We ran LDA on spinel cadmium dichromium tetraoxide (Fd-3m) and found that its formation energy is -1.90 eV/atom.

When dithallium triselenide (R-3m) is calculated with r2SCAN+rVV10, the formation energy is -0.18 eV/atom.

We ran optB88-vdW on Na2CdGe2Se6 (Cc) and found that its formation energy is -0.60 eV/atom.

When HfPdNiZn (F-43m) is calculated with RPA@r2SCAN, the formation energy is -0.53 eV/atom.